Simulation summary

* RuSm3(010) slab (space group Pnma), Sm-terminated, with SmRu beneath: r2SCAN E_vac − E_F 2.63 eV
* CdZn2S2Se (space group Cmc2_1): PET-OMAD-S (machine-learned potential) E_f -0.72 eV atom⁻¹
* BaGaCuS3 (space group Cmcm): r2SCANh computed band gap 0.63 eV
* Hg3Cd4S6Se (space group R3m), 4 GPa: Stillinger-Weber (force field) average volume per atom 23.9 Å³/atom
* PrKGeSe4 (space group P2_1): r2SCAN+rVV10 and r2SCAN elastic constant C46 0.2 GPa
* Pb2ZrTiO6 (lead zirconate titanate 50/50) (space group R3m), hole transport: HSE06 + spin-orbit coupling max. power factor/τ (T = 300 K) 13 ×10¹⁰ W/(m K² s), max. power factor/τ (T = 600 K) 33 ×10¹⁰ W/(m K² s), max. power factor/τ (T = 900 K) 52 ×10¹⁰ W/(m K² s)
* In2AlYN4 (space group P-42m): HSE06 wavenumber of the lowest-lying optical phonon at the Brillouin zone centre (negative if imaginary) 127.5 1/cm
* rhombohedral lanthanum aluminium oxide, N–F complex (N_O–F_O): r2SCAN binding energy of the complex (isolated defects minus complex) for F_O• + N_O•••• ⇌ (F_O-N_O)••••• -0.56 eV, binding energy of the complex (isolated defects minus complex) for F_O• + N_O••• ⇌ (F_O-N_O)•••• -0.41 eV, binding energy of the complex (isolated defects minus complex) for F_O• + N_O× ⇌ (F_O-N_O)• 0.13 eV, binding energy of the complex (isolated defects minus complex) for F_O• + N_O′ ⇌ (F_O-N_O)× 0.21 eV
* SnPt2La (space group P6_3/mmc): r2SCAN (remark: metallic, and in good metals electrons carry most of the heat) Pugh's ductility index (B/G) 2.76, longitudinal sound velocity 3.60 km/s, shear wave velocity 1.78 km/s, average speed of sound 2.00 km/s, θ_D 211 K, κ_ph,min 0.50 W m-1 K-1
* Sr2Pd3AgAl4 (space group P-4m2): r2SCAN hyperbolic bandwidth 0.00 eV, mean interband ε″ (800–2500 nm) 42
* GeBr2 (germanium(II) bromide) (space group P2_1/c): HSE06 computed band gap 3.47 eV
* Cd3HgO4 (space group Pmn2_1), hole transport: r2SCAN + spin-orbit coupling (remark: The undoped crystal's own electrons and holes change the coefficient by 10 μV/K or more up to 10²⁰ per cm³ at 300 K, up to 10²⁰ at 600 K and up to 10²¹ at 900 K, and the second set's often at heavier doping and lower temperature too. Those values, of which some even have their sign reversed, hang on the gap, and on giving electrons and holes the same relaxation time. r2SCAN usually makes a gap too narrow. HSE06 gives these bands a gap of 0.56 eV) thermopower at 300 K for a doping level of 1e+18 cm⁻³ -80 μV/K, thermopower at 300 K for a doping level of 1e+19 cm⁻³ -21 μV/K, thermopower at 300 K for a doping level of 1e+20 cm⁻³ 166 μV/K, thermopower at 300 K for a doping level of 1e+21 cm⁻³ 81 μV/K
* ZnBaSi (space group Pmmm): r2SCAN d_NN(Si–Si) 2.43 Å, shortest Zn–Si bond length 2.48 Å, shortest Ba–Zn bond length 3.49 Å
* Fm-3m InTe(100) on P-4m2 AlInP2(100) [zincblende (110)]: r2SCAN+rVV10 (remark: this method failed a lab check: work of separation) work of separation (WoS) 0.561 J/m^2
* CoNiGe2 (space group Pmc21): r2SCAN computed band gap 0.00 eV
* Ti3Hf2N4 (space group P-3m1), interstitial He atom: r2SCAN binding energy of an extra helium atom to the host lattice -2.56 eV, relaxation volume of one He interstitial 3.6 Å3, total magnetic moment of the cell with one extra He atom relative to the pristine cell 0.00 μ_B
* C14H13NO6Zn (space group P-1): r2SCAN+rVV10 shifted to the HSE06 gap RI at 589 nm (vibration direction 35° from a) 1.57, refractive index for 589 nm light polarised at an angle of 15° to the b-axis 1.91, refractive index (589 nm, 43° from c) 2.05
* YO (yttrium(II) oxide) (space group P6_3/mmc): r2SCAN ρ_0λ along c 6.949 10⁻¹⁶ Ω m²
* Rh6Ni5W (space group C2/m): r2SCAN electronic density of states at the Fermi level N(E_F) 1.08 per eV per atom
* CsMnVF6 (space group Imma): r2SCAN+U magnetic moment per atom 0.00 Bohr magnetons per atom
* Fr2YbAgCl6 (space group Fm-3m): r2SCAN+rVV10 shifted to the HSE06 gap direct absorption coefficient at 589 nm 0.00 per μm, ideal solar conversion efficiency of a 0.5 micron thick PV cell without phonon-assisted absorption 9.4 %
* Sc2Mn2Ga2C (space group C2/m): r2SCAN average volume per atom 15.6 Å³/atom
* InSrGeH(01-11) slab (space group P3m1): r2SCAN (remark: may be polar) surface formation energy 0.82 J/m^2
* SrZnAsO5H (space group P2_12_12_1): r2SCAN Zn 3d orbital occupancy per atom 9.9, occupied Zn 3d band center relative to the valence band maximum -4.16 eV, H 1s orbital occupancy per atom 0.3, occupied H 1s band center relative to the valence band maximum -6.26 eV, As 4s orbital occupancy per atom 0.5, occupied As 4s band center relative to the valence band maximum -8.59 eV
* LaTixPd1−xO3 (x = 0.25) (space group Pnma), random substitutional alloy: r2SCAN+U enthalpy of mixing -56.4 meV atom⁻¹, regular-solution interaction parameter -1.503 eV per shared site, net spin magnetization 0.00 Bohr magnetons per atom, mass per unit volume 7.08 g/cc, excess volume relative to Vegard's law 1.2 %
* HfTiRh2 (space group P4/mmm): r2SCAN shear modulus 53.0 GPa, modulus of elasticity 146 GPa, Poisson's ratio (μ) 0.38, mass per unit volume 11.3 g/cc, bulk modulus B 198 GPa, universal anisotropy 0.50
* Kr (space group P63/mmc), at 3 GPa: PET-MAD-S 1.6+D3(BJ) (machine-learned potential) (remark: without LO-TO splitting) highest Γ-point phonon frequency 112 1/cm
* a-ZnInAlOx (Zn:In:Al = 49:39:12): r2SCAN+rVV10 (remark: a learned potential made the glass) harmonic phonon specific heat at 100 K 0.201 kJ/(kg K), harmonic phonon specific heat at 150 K 0.288 kJ/(kg K), harmonic phonon specific heat at 200 K 0.355 kJ/(kg K), harmonic phonon specific heat at 250 K 0.404 kJ/(kg K), harmonic phonon specific heat at 300 K 0.439 kJ/(kg K), harmonic phonon specific heat at 400 K 0.483 kJ/(kg K)
* double perovskite NdSr2SbO6: r2SCAN position of the strongest Raman peak 718 1/cm, percent area of the most intense Raman band 31, scattering efficiency of the strongest Raman-active phonon 100 ×10⁻⁹ per cm per sr, Raman scattering efficiency dS/dΩ summed over all modes 320 ×10⁻⁹ per cm per sr, average electronic contribution to the dielectric constant 3.78
* a-AlZrSiOx (Al:Zr:Si = 38:35:27): r2SCAN+rVV10 (remark: a learned potential made the glass) harmonic phonon specific heat at 100 K 0.208 kJ/(kg K), harmonic phonon specific heat at 150 K 0.337 kJ/(kg K), harmonic phonon specific heat at 200 K 0.443 kJ/(kg K), harmonic phonon specific heat at 250 K 0.529 kJ/(kg K), harmonic phonon specific heat at 300 K 0.596 kJ/(kg K), harmonic phonon specific heat at 400 K 0.689 kJ/(kg K)
* P-4m2 AlGaAs2(100) [zincblende (110)] on I-42d CuGaSe2(110): r2SCAN+rVV10 (remark: not checked against measurements) valence band offset E_v(film) − E_v(substrate) -0.15 eV, conduction band offset E_c(film) − E_c(substrate) 0.65 eV
* WCoB (space group Pnma), (001) surface, ending in Co over B: r2SCAN scalar surface stress ½ Tr f (positive if tensile) 3.7 N/m